{"formula": "Mn5Si", "sg": "Cmmm", "xc": "DFT (PBEsol)", "net moment per formula unit [μB]": 3.05}
{"formula": "C2HNBr3", "sg": "P-1, triclinic", "xc": "r2SCAN+D4", "net moment per formula unit [μB]": 0.00}
{"formula": "HfWRu", "sg": "P21/m", "xc": "r2SCAN meta-GGA", "net moment per formula unit [μB]": 0.00}
{"formula": "HgTaO3", "sg": "P-4c2, tetragonal", "xc": "r2SCAN meta-GGA", "net moment per formula unit [μB]": 0.00}
{"formula": "Cs2Pd3Tl5", "sg": "R-3m, rhombohedral", "xc": "r2SCAN meta-GGA", "net moment per formula unit [μB]": 0.00}
{"formula": "Ni5Mn2O8", "sg": "Immm", "xc": "r2SCAN meta-GGA", "remark": "the magnetic order is undecided", "net moment per formula unit [μB]": 0.00}
{"formula": "rhombohedral BaBiO3", "xc": "r2SCAN meta-GGA", "net moment per formula unit [μB]": 0.00}
{"formula": "KCrSbAsS7", "sg": "P1, triclinic", "xc": "DFT (PBE)", "remark": "another spin order may be lower", "net moment per formula unit [μB]": 3.00}
{"formula": "GdNi5", "sg": "P6/mmm, hexagonal", "xc": "LDA+U", "net moment per formula unit [μB]": 5.92}
{"formula": "BPS4", "sg": "I222", "xc": "r2SCAN meta-GGA", "net moment per formula unit [μB]": 0.00}
{"formula": "Sb2AsSe2", "sg": "C2/m, monoclinic", "xc": "r2SCAN+rVV10", "net moment per formula unit [μB]": 0.00}
{"formula": "CaCuSb", "sg": "P63/mmc, hexagonal", "xc": "r2SCAN meta-GGA", "net moment per formula unit [μB]": 0.00}